Calculated properties

Formula, Space group, Theory, Remark, Energy relative to the composition-weighted average of SnGe3Se3Te and SnGe3Se3S in their Amm2 forms [meV atom⁻¹]
Sn2Ge6Se6TeS, Imm2, PBEsol, doubtful: the cell and its end members may not have kept one structure, 6.604